First-principles data

compound  symmetry  case  functional  result
Zr-Rh-Pd-Sn compound ZrRhPdSn  #216  -  DFT (r2SCAN)  energy above hull (E_hull) 68 meV atom⁻¹; atomization energy per atom 5.38 eV/atom; total DOS at the Fermi energy 0.63 per eV per atom; bare Sommerfeld coefficient 5.96 mJ/(mol K²); mass per unit volume 9.95 g/cc; formation energy with SOC -0.751 eV/atom
Ba3Nb2SnO9  P-3m1  -  PBEsol+DMFT  electronic specific heat coefficient 23.49 mJ/(mol K²)
Mg2Ru3Ga5  C2/c  -  DFT (r2SCAN)  energy above hull (E_hull) 79 meV atom⁻¹; atomization energy per atom 3.94 eV/atom; total DOS at the Fermi energy 0.37 per eV per atom; bare Sommerfeld coefficient 8.7 mJ/(mol K²); mass per unit volume 7.54 g/cc
PtWCl6 (platinum tungsten chloride)  #12  -  PET-MAD, harmonic, on a structure that the potential relaxed and DFT didn't  ω_upper/ω_lower of the lowest phonon gap (MLIP, 1 if none) 1.06; vibrational zero-point energy calculated with a machine learning force field 36.1 meV atom⁻¹; vibrational entropy at 298 K from a machine-learning potential 268.0 J/(mol K)
Ba7In10  R-3m  -  DFT (r2SCAN)  energy above hull (E_hull) 38 meV atom⁻¹; atomization energy per atom 2.83 eV/atom; total DOS at the Fermi energy 0.42 per eV per atom; bare Sommerfeld coefficient 17.0 mJ/(mol K²); mass per unit volume 5.81 g/cc
NbV4Ni4P4 (niobium vanadium nickel phosphide)  #87  -  DFT (r2SCAN)  energy above hull (E_hull) 48 meV atom⁻¹; atomization energy per atom 5.19 eV/atom; total DOS at the Fermi energy 0.53 per eV per atom; bare Sommerfeld coefficient 16.1 mJ/(mol K²); mass per unit volume 6.94 g/cc
Sc6FeSe2 (scandium iron selenide)  #189  (10-10) slab, 12.7 Å film  PBEsol+DMFT  electronic specific heat coefficient 20.637 mJ/(mol K²)
chalcopyrite As2GeMg  -  -  DFT (r2SCAN)  heat capacity Cv at 50 K 26.4 J/(mol K); heat capacity Cv at 100 K 56.4 J/(mol K); heat capacity Cv at 200 K 83.6 J/(mol K); heat capacity Cv at 298 K 92.0 J/(mol K); heat capacity Cv at 600 K 97.6 J/(mol K); heat capacity Cv at 1000 K 99.2 J/(mol K)
Tl2CrPaS4 (thallium chromium protactinium sulfide)  #10  -  DFT (r2SCAN)  energy above hull (E_hull) 65 meV atom⁻¹; atomization energy per atom 4.33 eV/atom; total DOS at the Fermi energy 0.27 per eV per atom; bare Sommerfeld coefficient 5.04 mJ/(mol K²); mass per unit volume 6.95 g/cc; formation energy with SOC -1.069 eV/atom
BiSiTa  #129  -  DFT (PBEsol)  lowest optical-branch frequency at the BZ center (negative for an imaginary mode) 74.59 cm-1; average linear thermal expansion coefficient at 300 K 8.921 ppm/K; Grüneisen parameter at 300 K 1.690; Cp at 300 K 70.95 J/(mol K); standard entropy at 298.15 K 98.91 J/(mol K)
ordered Si0.25Ge0.75C  #215  -  DFT (PBEsol)  average linear thermal expansion coefficient at 300 K 3.182 ppm/K; Grüneisen parameter at 300 K 0.814; Cp at 300 K 31.66 J/(mol K); standard entropy at 298.15 K 25.82 J/(mol K)
CoNi5Si2  P4/mmm  -  r2SCAN, harmonic  upper-to-lower edge frequency ratio of the lowest phonon band gap (r2SCAN, 1 if no gap) 1; zero-point energy (ZPE) calculated with r2SCAN 44.1 meV atom⁻¹; lattice vibrational entropy (r2SCAN, T = 298 K) 196.0 J/(mol K); CV per unit volume at 298 K (r²SCAN, harmonic) 3.54 MJ/(m³·K)
Ti5VCo4  P4/mmm  -  DFT (r2SCAN)  energy above hull (E_hull) 18 meV atom⁻¹; atomization energy per atom 5.01 eV/atom; total DOS at the Fermi energy 0.70 per eV per atom; bare Sommerfeld coefficient 16.4 mJ/(mol K²); mass per unit volume 6.37 g/cc
La-Zn-Al compound LaZn2Al4  #65  -  DFT (r2SCAN)  energy above hull (E_hull) 60 meV atom⁻¹; atomization energy per atom 3.34 eV/atom; total DOS at the Fermi energy 0.35 per eV per atom; bare Sommerfeld coefficient 5.74 mJ/(mol K²); mass per unit volume 4.77 g/cc
Nb2NiAs  P21/m  -  DFT (r2SCAN)  energy above hull (E_hull) 5 meV atom⁻¹; atomization energy per atom 5.64 eV/atom; total DOS at the Fermi energy 0.58 per eV per atom; bare Sommerfeld coefficient 5.44 mJ/(mol K²); mass per unit volume 8.63 g/cc
CoGe2  Cmce  -  DFT (r2SCAN)  lattice vibrational entropy at 50 K 5.7 J/(mol K); lattice vibrational entropy at 100 K 26.1 J/(mol K); lattice vibrational entropy at 200 K 64.5 J/(mol K); lattice vibrational entropy at 298 K 91.5 J/(mol K); lattice vibrational entropy at 600 K 141.9 J/(mol K); lattice vibrational entropy at 1000 K 179.7 J/(mol K)